DFT results

1. BaMg₃O₄ (Cmmm, orthorhombic): r²SCAN formation energy per atom -2.55 eV atom⁻¹
2. WTiSe3Te (P3m1): r2SCAN+D3(BJ) formation energy per atom -0.72 eV atom⁻¹
3. Ti₂Nb₃ (I4/mmm, tetragonal): r²SCAN formation energy per atom 0.07 eV atom⁻¹
4. luzonite-type In₃GaAs₄ (P-43m, cubic): r2SCAN+rVV10 formation energy per atom -0.37 eV atom⁻¹
5. LaRhGe (P-6m2, hexagonal): r²SCAN formation energy per atom -0.92 eV atom⁻¹
6. NaAlTe₂ (P-3m1, trigonal): r²SCAN formation energy per atom -0.76 eV atom⁻¹
7. Ba(OH)F (Pmn21): r²SCAN formation energy per atom -2.72 eV atom⁻¹
8. Zr4Ni4Si3Ge (Pm): PET-OMat-S (machine-learned potential) formation energy per atom -0.88 eV atom⁻¹
9. MgCd₃Zn₂Te₆ (Cm, monoclinic): HSE06 formation energy per atom -0.65 eV atom⁻¹
10. ZrAuGa (F-43m): r²SCAN formation energy per atom -0.65 eV atom⁻¹
11. Ga₃AlN₃P (P3m1, trigonal): HSE06 (remark: doubtful: it includes the strain energy of another functional's geometry) formation energy per atom -0.54 eV atom⁻¹
12. Ti₂Cr₆C₄AsP₃ (Cm, monoclinic): HSE06 (remark: doubtful: it includes the strain energy of another functional's geometry) formation energy per atom -0.29 eV atom⁻¹
13. PuHBr4 (P-1): r2SCAN+rVV10 formation energy per atom -1.32 eV atom⁻¹
14. (CH3NH3)2ZnCl4 (Cmce): HSE06+D3 formation energy per atom -0.61 eV atom⁻¹
15. CdZn₃O₄ (P3m1, trigonal): r²SCAN formation energy per atom -1.48 eV atom⁻¹
16. CsAsS₃ (Cmce, orthorhombic): r2SCAN+rVV10 formation energy per atom -0.66 eV atom⁻¹